Calculations on the point defect N_Se in silver magnesium indium selenide (AgMg2InSe4) [I-42m, No. 121] with r2SCAN+rVV10 with HSE06 band edges (remark: further charges may be stable) yield a FWHM at 300 K of the luminescence from electron capture by a centre of charge 0 of 0.31 eV. With r2SCAN with HSE06 band edges, we obtain for the point defect B_As in quartz-type BAsO4 (remark: further charges may be stable) a FWHM at 300 K of the luminescence from electron capture by a centre of charge -1 of 0.90 eV. Calculations on the point defect V_In in ordered In0.75Al0.25P [P-43m, No. 215] with r2SCAN with HSE06 band edges yield a FWHM at 300 K of the luminescence from electron capture by a centre of charge -1 of 0.24 eV. With r2SCAN with HSE06 band edges, we obtain for Al on Si's site in BaSiF6 [R-3m] (remark: further charges may be stable) a FWHM at 300 K of the luminescence from electron capture by a centre of charge 0 of 1.00 eV. With r2SCAN with HSE06 band edges, we obtain for O on P's site in BaCuSi2P3 [P21/m] (site 4f at 0.38 0.55 0.25) a FWHM at 300 K of the luminescence from electron capture by a centre of charge 0 of 0.26 eV. With r2SCAN with HSE06 band edges, we obtain for the point defect Y_i in yttrium bismuth oxide (YBiO3) [R3c, No. 161] an emission FWHM at 300 K for hole capture in charge state +2 of 0.71 eV. With r2SCAN with HSE06 band edges, we obtain for the point defect Li_Sr in palmierite-type Sr3(PO4)2 (6c site (0, 0, 0.21)) (remark: further charges may be stable) a FWHM at 300 K of the luminescence from electron capture by a centre of charge 0 of 0.88 eV. With r2SCAN+rVV10 with HSE06 band edges, we obtain for the point defect V_Bi in calcium bismuth selenide (Ca2Bi2Se5) [P-3m1, No. 164] (remark: further charges may be stable) an emission FWHM at 300 K for hole capture in charge state 0 of 0.39 eV. With r2SCAN with HSE06 band edges, we obtain for the point defect Ga_Mg in magnesium gallium fluoride (MgGaF5) [C2221, No. 20] an emission FWHM at 300 K for hole capture in charge state -1 of 0.83 eV. Calculations on Cl on F's site in ZrF4 [P21/c] (site 4e at 0.14 0.66 0.52) with r2SCAN with HSE06 band edges (remark: further charges may be stable) yield a FWHM at 300 K of the luminescence from electron capture by a centre of charge +1 of 0.90 eV. With r2SCAN with HSE06 band edges, we obtain for the point defect H_i in NaVO2F2 [P21, No. 4] (remark: further charges may be stable) an emission FWHM at 300 K for hole capture in charge state 0 of 0.70 eV. With r2SCAN with HSE06 band edges, we obtain for the point defect N_S in calcium yttrium sulfide (CaY2S4) [Pnma, No. 62] (4c site (0.47, 0.25, 0.12)) a FWHM at 300 K of the luminescence from electron capture by a centre of charge 0 of 0.51 eV. With r2SCAN with HSE06 band edges, we obtain for the point defect Vac_O in aluminum vanadium oxide (AlVO4) [P-1, No. 2] (2i site at (0.16, 0.37, 0.67)) (remark: further charges may be stable) a FWHM at 300 K of the luminescence from electron capture by a centre of charge +2 of 0.66 eV. With r2SCAN with HSE06 band edges, we obtain for the point defect Al_Si in low-BaSi2O5 a FWHM at 300 K of the luminescence from electron capture by a centre of charge 0 of 0.78 eV. With r2SCAN with HSE06 band edges, we obtain for the point defect V_O in lutetium aluminum oxide (Lu3AlO6) [Cmc21, No. 36] (Wyckoff position 8b at (0.16, 0.02, 0.27)) (remark: further charges may be stable) an emission FWHM at 300 K for hole capture in charge state +1 of 0.65 eV. Calculations on vanadium at the Zn position in ordered Cd0.5Zn0.5GeP2 [I-4, No. 82] with r2SCAN with HSE06 band edges (remark: further charges may be stable) yield a FWHM at 300 K of the luminescence from electron capture by a centre of charge +1 of 0.24 eV.